ordered BiSbTe₀.₅Se₂.₅ (P2₁/m, #11) by r2SCAN+rVV10 => exfoliation energy 15.6 meV/Å^2
PdTeICl (P-1) by r2SCAN+rVV10 => exfoliation energy 18.4 meV/Å^2, layer exfoliation energy (ΔE_exf) 66 meV atom⁻¹, ionisation energy I of the free-standing layer 6.49 eV